Calculated properties

With GGA-PBEsol, we obtain for Ba5Bi2O2 (space group C2/m) a cell volume V of 601.6 Å³, a number of atoms in the cell of 18 and a volume per atom of 33.42 Å³.